DFT results

Calculations on GaNb2P (space group R-3m, no. 166) (constrained to the Zr2GaP lattice) with HSE06 yield a minimum optical phonon frequency ω_min at the Γ point (imaginary modes negative) of 125.1 1/cm.

With r2SCAN+rVV10, we obtain for C15H14FeO4 (space group Cc, no. 9) a conduction-band density-of-states effective mass of 9.7 m_e, an effective density of states in the conduction band at 300 K of 7.5e+20 cm⁻³, a CB1–CB2 separation of 0.00 eV, a valence band DOS mass of 29 m_e, an effective density of states in the valence band at 300 K of 3.8e+21 cm⁻³ and an energy offset between the first and second valence bands of 0.00 eV.